Calculated properties

compound & symmetry & method & r2SCAN gap with the coupling [eV] \\
\hline
Be$_{2}$GeCl$_{6}$ & C2/c, monoclinic & r2SCAN with spin–orbit coupling & 3.66 \\
Hg11Ga4P4Cl16 & C2/m & r2SCAN with spin–orbit coupling & 2.33 \\
C7H14BrNO & P-1 & r2SCAN with spin–orbit coupling & 4.14 \\
langbeinite-type K$_{2}$Zn$_{2}$(SO$_{4}$)$_{3}$ & - & r2SCAN with spin–orbit coupling & 5.54 \\
ordered K$_{0.5}$Na$_{1.5}$AuSb & Pm, monoclinic & r2SCAN with spin–orbit coupling & 0.50 \\
Na$_{2}$CdF$_{4}$ & Pbam, orthorhombic & r2SCAN with spin–orbit coupling & 4.71 \\
Cs$_{2}$La$_{2}$CeS$_{6}$ & C2/m, monoclinic & r2SCAN with spin–orbit coupling & 1.39 \\
calcium tungsten oxide (CaWO$_{4}$) & P2/c, monoclinic & r2SCAN with spin–orbit coupling & 3.84 \\